Task: estimate the hybrid DFT (HSE06) result for scheelite-type YVO4 [I41/a].
Answer: unit-cell volume (24 atoms) 281.9 Å³

Q: What does r2SCAN+rVV10 give for PbBi2S4 [Pnma]?
A: The unit cell volume (Z = 4) is 700.3 Å³ and the volume per atom is 25.01 Å³.

Q: What does MACE-MPA-0 (machine-learned potential) give for Mn2Pt3Ni2 [R3m, #160]?
A: The unit-cell volume (hexagonal axes) is 295.1 Å³ and the number of atoms in the cell is 21.

Q: What does DFT (PBE) give for Pb4MgSe3Te2 [R3m, #160]?
A: The volume of the conventional unit cell (hexagonal axes, Z = 3) is 907.0 Å³.